Computed values

* K<sub>4</sub>CuBr<sub>5</sub> in R3m, #160: PET-MAD-S 1.6 (machine-learned potential) unit cell volume (hexagonal axes) 1269 Å³, number of formula units Z 3
* Bi<sub>3</sub>Se<sub>3</sub>O<sub>2</sub> in I4/mmm, #139: SevenNet-0+D3(BJ) (machine-learned potential) unit cell volume (32 atoms) 716.4 Å³
* Ta<sub>2</sub>Mn<sub>3</sub>Fe in P6<sub>3</sub>/mmc, #194: DFT-r2SCAN volume of the conventional unit cell 163.0 Å³, number of formula units Z 2
* Ta2GaC MAX phase in P63/mmc: SevenNet-l3i5 (machine-learned potential) unit cell volume 115.4 Å³, number of formula units Z 2, volume per atom 14.43 Å³
* LiPt in P-6m2: DFT-r2SCAN cell volume (Z = 1) 27.20 Å³
* copper indium telluride (CuInTe<sub>2</sub>) in Pmn2<sub>1</sub>, #31: PET-MAD-S 1.6 (machine-learned potential) unit cell volume 242.9 Å³, number of formula units Z 2
* Mg<sub>11</sub>Zn(NO<sub>3</sub>)<sub>2</sub>(OH)<sub>14</sub>F<sub>8</sub> in P1, #1: r2SCAN+rVV10 unit cell volume (56 atoms) 545.4 Å³
* TaNbN<sub>2</sub> in Cm, #8: DFT-PBE unit cell volume 175.1 Å³, number of atoms in the cell 16, volume per atom 10.95 Å³
* strontium metavanadate (SrV<sub>2</sub>O<sub>6</sub>) in C2/m, #12: r2SCAN+D3(BJ) unit cell volume 231.3 Å³, number of atoms in the cell 18
* CeIrSi in I4<sub>1</sub>md, #109: TM unit cell volume (12 atoms) 237.3 Å³, volume per atom 19.77 Å³
* pyrochlore-type scandium disilicate: DFT-r2SCAN cell volume (Z = 8) 800.8 Å³
* Cs<sub>4</sub>Na<sub>2</sub>PAs in P-6m2, #187: DFT-r2SCAN volume of the unit cell 319.1 Å³, number of atoms in the cell 8